DFT results

Calculations on orthorhombic MnFe2S4 in Imma, orthorhombic with r2SCAN yield a volume of the unit cell of 498.4 Å³ and a number of atoms in the cell of 28.
With HSE06, we obtain for cubic Pb4Te3Se in Pm-3m, cubic a volume of the unit cell of 267.0 Å³ and a number of formula units Z of 1.
With r²SCAN+D3(BJ), we obtain for monoclinic Mo2Se3Te in Pm, monoclinic a volume of the unit cell of 133.9 Å³ and a number of formula units Z of 1.
With PBEsol, we obtain for LaNiAl4Ge2 in R-3m a volume of the unit cell (hexagonal axes) of 460.0 Å³ and a number of formula units Z of 3.
Calculations on rhombohedral RuGaCl6 in R-3, rhombohedral with PBEsol yield a volume of the unit cell (hexagonal axes) of 483.8 Å³ and a number of atoms in the cell of 24.
With r²SCAN+rVV10, we obtain for C8H4CaO4 in P21/c a volume of the unit cell of 792.9 Å³, a number of formula units Z of 4 and a volume per atom of 11.66 Å³.
Calculations on monoclinic La3Cd2Sn4 in C2/m, monoclinic with HSE06 yield a volume of the unit cell of 519.3 Å³ and a number of atoms in the cell of 18.
With GFN1-xTB (tight binding), we obtain for trigonal In5AlN6 in P3m1, trigonal a volume of the unit cell (12 atoms) of 198.6 Å³.
With r2SCAN, we obtain for Ba5MgIn2 in I4/mcm a volume of the unit cell (32 atoms) of 1535 Å³.
Calculations on rhombohedral Na2ClI in R-3m, rhombohedral with r2SCAN yield a volume of the unit cell (hexagonal axes, 12 atoms) of 329.0 Å³ and a volume per atom of 27.42 Å³.
Calculations on triclinic Ag16Cu8AuP7Se32 in P1, triclinic with r2SCAN yield a volume of the unit cell of 1469 Å³, a number of formula units Z of 1 and a volume per atom of 22.95 Å³.
Calculations on monoclinic Ga3GeCN3 in Pm, monoclinic with PBEsol yield a volume of the unit cell (Z = 1) of 92.15 Å³.